Calculated properties

| Compound | Space group | Case | Functional | Remark | ρph(300 K) in the ab plane [μΩ·cm] | Phonon resistivity ρph parallel to c at T = 300 K [μΩ·cm] | EPC constant λ | Electronic MFP λe (T = 300 K) [nm] |
|---|---|---|---|---|---|---|---|---|
| YZnCuSi2 | I-4m2 | - | DFT (r2SCAN) | - | 27.48 | 24.67 | 0.324 | 9.332 |
| tetragonal Mg2AlSn | I4/mmm, tetragonal | - | DFT (r2SCAN) | - | 6.732 | 9.712 | 0.531 | 11.79 |
| hexagonal ordered Nb2CSi0.5Sn0.5 | P-6m2, hexagonal | same cell size and shape as Hf4C2SiSn | DFT-PBEsol | - | 23.39 | 89.09 | 0.604 | 4.547 |
| rhombohedral ZnGeAs2 | R3m, rhombohedral | - | DFT (r2SCAN) | doubtful | 59.87 | 118.2 | 0.171 | 12.90 |
| tetragonal IrCuAl4 | I422, tetragonal | - | DFT (r2SCAN) | - | 16.55 | 27.35 | 0.554 | 6.673 |
| tetragonal TiAgZnCd | P4mm, tetragonal | same cell size and shape as TiAgZnIn | DFT (r2SCAN) | - | 20.40 | 23.90 | 0.377 | 5.559 |